First-principles data

Crystal  Space group  Method  Result
Y₃PdPt₂Sn₃  P6̄2m  DFT (r2SCAN)  single-crystal elastic constant C11 188 GPa; single-crystal elastic constant C12 72.1 GPa; single-crystal elastic constant C13 85.3 GPa; single-crystal elastic constant C33 154 GPa; single-crystal elastic constant C44 64.2 GPa
Ni3Cu  Pm-3m  DFT (r2SCAN)  bulk modulus K 206 GPa